Simulation summary

When CsCeGaSe4 [P21/m] is calculated with r2SCAN+rVV10, the cell volume is 421.7 Å³ and the number of formula units Z is 2.
When ZrTiPdAu [P4mm] is calculated with r²SCAN, the cell volume is 71.00 Å³ and the number of formula units Z is 1.
We ran r²SCAN on tetragonal PdCrV₂ [P4/mmm, #123] and found that its cell volume is 54.88 Å³ and its number of atoms in the cell is 4.
When MgTiZnGa [Pmmm] is calculated with GGA-PBEsol, the cell volume (Z = 1) is 63.06 Å³.
When BaLaScTiO6 [R3] is calculated with r²SCAN, the cell volume (hexagonal axes, Z = 3) is 392.1 Å³.
We ran r2SCAN+rVV10 on monoclinic BeRbSbTe₃ [P2₁/m, #11] and found that its cell volume is 412.2 Å³ and its number of formula units Z is 2.
We ran rev-vdW-DF2 on tetragonal Bi₂Ca₂Sr₂S [I4/mmm, #139] and found that its cell volume is 475.8 Å³ and its number of atoms in the cell is 14.
We ran PBEsol+D3 on matlockite-type BaFI and found that its cell volume is 164.9 Å³, its number of atoms in the cell is 6 and its volume per atom is 27.48 Å³.
We ran rev-vdW-DF2 on trigonal InB₃N₂P₂ [P3m1, #156] and found that its cell volume is 112.9 Å³ and its number of formula units Z is 1.
We ran r2SCAN+rVV10 on cubic PaCCl [P2₁3, #198] and found that its cell volume is 235.8 Å³ and its number of formula units Z is 4.
We ran r²SCAN on monoclinic Au₂Pd₈Y [C2/m, #12] and found that its cell volume is 356.6 Å³, its number of atoms in the cell is 22 and its volume per atom is 16.21 Å³.
When orthorhombic Pb₂SnTeO₄Br₂ [Amm2, #38] is calculated with r²SCAN, the cell volume (20 atoms) is 407.2 Å³.
We ran r²SCAN on LiAuS [Fddd] and found that its cell volume (48 atoms) is 914.8 Å³ and its volume per atom is 19.06 Å³.
We ran rVV10 on monoclinic C₆N₆O₃ [P2₁, #4] and found that its cell volume (Z = 2) is 380.1 Å³ and its volume per atom is 12.67 Å³.
We ran r²SCAN on HgBe3S3Se [R3m] and found that its cell volume (hexagonal axes) is 422.7 Å³, its number of formula units Z is 3 and its volume per atom is 17.61 Å³.
We ran r²SCAN on YGaO2 [Pmmn] and found that its cell volume is 142.0 Å³ and its number of formula units Z is 2.
We ran GGA-PBE on orthorhombic Cr₄TbP₂ [Pnnm, #58] and found that its cell volume is 190.7 Å³ and its number of atoms in the cell is 14.
When tetragonal HgLi₂S₂ [I4/mmm, #139] is calculated with r2SCANh, the cell volume (Z = 2) is 264.5 Å³.
We ran PET-OMat-S (machine-learned potential) on A15 Mo₃Si and found that its cell volume is 117.9 Å³ and its number of formula units Z is 2.
When orthorhombic SnSrS₂ [Pmn2₁, #31] is calculated with SevenNet-l3i5 (machine-learned potential), the cell volume is 217.0 Å³ and the number of formula units Z is 2.
We ran r²SCAN on B2 MgRh and found that its cell volume (2 atoms) is 29.52 Å³.
When WMoO6 [P21] is calculated with GGA-PBEsol (remark: doubtful: this method may have relaxed the cell to another structure than the given one), the cell volume is 223.2 Å³ and the number of atoms in the cell is 16.
We ran GGA-PBEsol on rhombohedral AlSbO₃ [R3m, #160] and found that its cell volume (hexagonal axes) is 168.4 Å³ and its number of formula units Z is 3.
When triclinic SnPt₅ [P1̄, #2] is calculated with PET-OMAD-S (machine-learned potential), the cell volume is 94.16 Å³ and the number of formula units Z is 1.
When Ruddlesden–Popper Mn₂Ca₃O₇ [Cmc2₁, #36] is calculated with r²SCAN, the cell volume is 528.5 Å³, the number of formula units Z is 4 and the volume per atom is 11.01 Å³.
When monoclinic C₁₃H₉NO₂ [P2₁, #4] is calculated with r2SCAN+rVV10, the cell volume is 466.5 Å³ and the number of formula units Z is 2.
When tetragonal InZn₃ [I4/mmm, #139] is calculated with HSEsol+SOC, the cell volume (Z = 4) is 273.1 Å³.
We ran GGA-PBEsol on trigonal CoPd₅Mn₂ [P3m1, #156] and found that its cell volume (8 atoms) is 111.4 Å³.
We ran DFT-LDA on rhombohedral ZnSb₂S [R3m, #160] and found that its cell volume (hexagonal axes, Z = 3) is 309.6 Å³ and its volume per atom is 25.80 Å³.
When tetragonal In₃BN₂P₂ [P4̄m2, #115] is calculated with r²SCAN, the cell volume is 134.2 Å³ and the number of atoms in the cell is 8.
We ran GGA-PBE on orthorhombic Ga₃PNSb [Imm2, #44] and found that its cell volume (Z = 2) is 240.3 Å³ and its volume per atom is 20.02 Å³.
When MgCo2Ni2B4 [P-4m2] is calculated with GGA-PBE, the cell volume is 168.3 Å³ and the number of formula units Z is 2.